Simulation summary

[r2SCAN+U+rVV10] Ni(PF6)2 in P-1: opposite-spin valence band edge below the VBM = 0.14 eV, conduction band edge splitting ΔEc between spin channels = 2.11 eV
[rVV10] Bi3SbS3Te3 in Pm: minimum optical phonon frequency ω_min at the Γ point (imaginary modes negative) = -41.32 1/cm
[DFT (r2SCAN)] PaRuPt2 in P4/mmm: Pa 6d contribution to N(EF) in states per eV per Pa atom = 0.17, Pa 5f contribution to N(EF) in states per eV per Pa atom = 0.28, Ru 4d contribution to N(EF) in states per eV per Ru atom = 1.19, Pt 5d contribution to N(EF) in states per eV per Pt atom = 0.74
[r2SCAN+SOC] Sr3Ga2Sb4 in C2/c: magnitude of the valence-band spin splitting = 0.00 meV, k-linear spin-splitting coefficient of the valence band = 0.00 eV Å, SOC-induced conduction-band spin splitting = 0.00 meV, spin-splitting coefficient α for conduction electrons = 0.00 eV Å
[DFT (PBEsol)] Hf5Zr2C3N4 in Cm, sulfur-on-nitrogen substitution (S(N)) (site 3 of 4), substituted fraction x = 1/12: ΔE_sub = 1.91 eV
[DFT (r2SCAN)] Sr2MnOS3 in P1: crystallographic density Dx = 3.54 g/cm3, formation energy with respect to competing phases = 54 meV per atom, cohesive energy of the solid = 4.66 eV atom⁻¹
[DFT (r2SCAN)] Hf3Co2Zn3 in P-62m: crystallographic density Dx = 10.92 g/cm3, formation energy with respect to competing phases = 55 meV per atom, cohesive energy of the solid = 4.39 eV atom⁻¹, electronic density of states at the Fermi level N(EF) = 0.62 per eV per atom
[mBEEF] Co3PtGeSi3 in R3 (remark: doubtful: it includes the strain energy of another functional's geometry): ΔEf = -0.39 eV atom⁻¹
[HSE06+SOC] Ti2Pt2GaSb in I-42d, holes: Seebeck coefficient S at room temperature and doping concentration 1e+18 cm⁻³ = 634 uV/K, Seebeck coefficient S at room temperature and doping concentration 1e+19 cm⁻³ = 437 uV/K, Seebeck coefficient S at room temperature and doping concentration 1e+20 cm⁻³ = 245 uV/K, Seebeck coefficient S at room temperature and doping concentration 1e+21 cm⁻³ = 87 uV/K
[r2SCAN+rVV10] SrLaCuSe3 in Pnma: me* along b = 0.41 mₑ, electron effective mass along the a axis = 1.0 mₑ, conduction-band effective mass along c = 1.0 mₑ
[DFT (r2SCAN)] Sr2Ni4SnSb3 in P-4m2: absorption cross section per particle volume (C_abs/V) for a small sphere immersed in water, 400 to 700 nm = 24 μm²/μm³, absorption cross section per particle volume (C_abs/V) for a small sphere immersed in water, 700 to 1350 nm = 8.8 μm²/μm³
[r2SCAN+rVV10] CaYCuTe3(001) surface in P2_1/m, outermost layer 2 Te, subsurface Y, from the bulk band edges: conduction band minimum below the vacuum level = 4.20 eV
[DFT (r2SCAN)] HfNb3C4 in Pm-3m: per-atom electron population of the occupied Hf(5d) states = 2.9, per-atom electron population of the occupied Nb(4d) states = 3.8, per-atom electron population of the occupied C(2p) states = 3.3, centre of gravity of the occupied C 2p states with respect to the Fermi energy = -4.23 eV
[DFT (r2SCAN)] CaIr2Al5 in Immm: average volume of calcium atoms by Bader partitioning = 14.4 Å^3, average volume of iridium atoms by Bader partitioning = 39.7 Å^3, average volume of aluminum atoms by Bader partitioning = 10.1 Å^3
[r2SCAN and HSE06] EuAl3(BO3)4 in C2: k²_max (thickness-shear mode) = 18.5 %, maximum effective transverse piezoelectric coefficient e31,f = 2.35 C/m2, maximum harvesting FOM (e31,f)²/(ε_0ε_r) = 48.5 GPa
[r2SCAN+U] Ca2CoPdO5 in Cmc2_1: C44 = 69.4 GPa, C55 = 55.0 GPa, C66 = 56.9 GPa
[DFT (r2SCAN)] Sc3Au2Si4 in C2/m: average volume per atom = 17.4 A^3/atom
[DFT (r2SCAN)] Pd8Ag in I4/mmm: avg. Bader charge (Pd) = -0.02 e, avg. Bader charge (Ag) = 0.15 e
[hybrid DFT (HSE06)] cubic antiperovskite Mg3NAs, at 5 gigapascals: length of lattice vector a = 4.131 Å, crystallographic density Dx = 3.812 g/cm3, average nearest-neighbor distance = 2.237 Å, minimum distance from As to its nearest neighbors = 2.921 Å, maximum distance from As to its first-shell neighbors = 2.921 Å, volumetric strain = -4.701 %
[r2SCAN+U] CuCoF4 in I4/mcm: Co quadrupolar coupling constant CQ (absolute value) = 16.2 MHz, highest pure quadrupole resonance frequency of cobalt = 3.47 MHz, EFG Vzz (F) = -7.30 ×10²¹ V/m², F-site field-gradient asymmetry parameter = 0.93
[hybrid DFT (HSE06)] Na3BiMg2O6 in C2/m: calculated VBM–CBM gap = 3.57 eV
[r2SCAN+U] CuCr2(P2O7)2 in P2_1/c: ΔEf = -2.32 eV atom⁻¹
[r2SCAN+U shifted to the HSE06 gap] Na3Li3CoCl8 in R-3m: long-wavelength index of refraction = 1.66, ε∞ = 2.75, optical constant n at 589 nm = 1.68, birefringence Δn at long wavelengths = 0.004, Δn(589 nm) = 0.004, Abbe number = 48
[DFT (r2SCAN)] Na5SnP3 in P21/c: shear modulus = 18.0 GPa, Young's modulus of elasticity = 45.5 GPa, Poisson's ratio σ = 0.27, crystallographic density Dx = 2.66 g/cm3, bulk modulus = 32.0 GPa, universal anisotropic index = 0.13
[DFT (r2SCAN)] YMgScS4 in Imma: average volume per atom = 23.1 A^3/atom
[DFT (LDA)] CrZn12 in Im-3 (remark: not the ground state): total magnetic moment per atom = 0.15 μ_B/atom
[DFT (r2SCAN)] AgZnInS3 in Cm: ΔEf = -0.69 eV atom⁻¹
[DFT (r2SCAN)] Sr2CePuO6 in P2_1/c: Nv at room temperature = 4.8e+20 cm^-3, E(VB) − E(VB−1) in the spin channel of the valence-band maximum = 0.00 eV, E_VBM − E_VBM(opposite spin) = 1.75 eV
[r2SCAN+rVV10] RbY(SeO3)2 in Pnma: bulk modulus B = 28 GPa
[DFT (r2SCAN)] Mg2PdO4 in Imma: ε∞ = 4.92, ε_ion = 4.06, refractive index n = 2.22, refractive index anisotropy (Δn) = 0.515, reflectance in the transparent region below the gap = 0.143, αel = 10.3 Å³ per formula unit
[r2SCAN+SOC] monoclinic double perovskite Sr2CrSbO6 in C2/m: magnetocrystalline anisotropy (MCA) = 0.0005 meV per magnetic atom
[r2SCAN+rVV10] C16H13FN2O6 in P2_1: E above hull = 296 meV per atom, cohesive energy of the solid = 5.11 eV atom⁻¹, crystallographic density Dx = 1.64 g/cm3